First-principles data

[r2SCAN] Cs₄BeP₂ (cesium beryllium phosphide) [R3̄m]: unit cell volume (hexagonal axes) = 858.0 Å³, number of formula units Z = 3
[r2SCAN] NiCoWTaB₂ [Pmn2₁]: cell volume V (Z = 2) = 125.4 Å³, volume per atom = 10.45 Å³
[r2SCAN+rVV10] Cu₂IBr [I4̄2d]: unit cell volume = 390.6 Å³, number of formula units Z = 4
[MACE-MPA-0 (machine-learned potential)] intermetallic PtMg₂ [Fm3̄m]: volume of the unit cell (12 atoms) = 244.8 Å³
[HSE06] Ca₂YS₃ (calcium yttrium sulfide) [P3̄m1]: cell volume V = 132.8 Å³, number of atoms in the cell = 6
[HSE06] CrCo2Al [I4/mmm]: volume of the unit cell = 91.79 Å³, number of formula units Z = 2, volume per atom = 11.47 Å³
[PET-OMat-S (machine-learned potential)] intermetallic La₃ZnIn₂ [P4/mmm]: volume of the unit cell = 177.2 Å³, number of atoms in the cell = 6, volume per atom = 29.53 Å³
[PBE] intermetallic Fe₃Pt [Pm3̄n]: volume of the conventional unit cell = 105.8 Å³, number of atoms in the cell = 8
[PBEsol] intermetallic HfRuCoGa [F4̄3m]: unit cell volume (Z = 4) = 225.1 Å³
[HSE06] CaAgPO4 [I-4]: volume of the unit cell (14 atoms) = 235.1 Å³
[r2SCAN] TlReF₆ (thallium rhenium fluoride) [C2/m]: unit-cell volume (16 atoms) = 265.0 Å³
[r2SCAN+U+rVV10] CsMoTcO7 [Cmc21]: unit cell volume = 617.2 Å³, number of formula units Z = 4, volume per atom = 15.43 Å³
[PET-MAD-S 1.6 (machine-learned potential)] CdZn2SeTe2 [P3m1]: unit cell volume (6 atoms) = 171.5 Å³
[SG4] Mo₅Ga₂C₃ (molybdenum gallium carbide) [R3̄m]: volume of the unit cell (hexagonal axes, Z = 3) = 374.2 Å³
[r2SCAN] EuGd2BeO5 [Pnma]: unit cell volume (36 atoms) = 435.6 Å³, volume per atom = 12.10 Å³
[r2SCAN] intermetallic LaAu [Pnma]: cell volume (Z = 4) = 220.9 Å³
[r2SCAN+rVV10] ZrKS₂F [P2₁/m]: unit cell volume (Z = 2) = 227.1 Å³
[r2SCAN] Ti₆AlP₂ (titanium aluminum phosphide) [P6̄2m]: volume of the unit cell (9 atoms) = 139.4 Å³, volume per atom = 15.49 Å³
[PET-OMat-S (machine-learned potential)] intermetallic ZrTiAl₂ [P4/mmm]: volume of the conventional unit cell = 71.20 Å³, number of formula units Z = 1
[PET-MAD-S 1.6 (machine-learned potential)] intermetallic VMoZn₆ [P4/mmm]: unit-cell volume = 109.6 Å³, number of formula units Z = 1
[r2SCAN] YAgSe2 [C2/m]: unit cell volume (Z = 4) = 419.9 Å³, volume per atom = 26.24 Å³
[r2SCAN] MoLa₂SiO₈ [P2₁/c]: unit cell volume = 641.8 Å³, number of atoms in the cell = 48
[r2SCAN+rVV10] magnesium tellurite (MgTeO₃) [R3̄]: unit cell volume (hexagonal axes, 30 atoms) = 438.3 Å³, volume per atom = 14.61 Å³
[r2SCAN] intermetallic Am₄Pd₃Cu [Pmm2]: unit cell volume = 190.1 Å³, number of atoms in the cell = 8, volume per atom = 23.76 Å³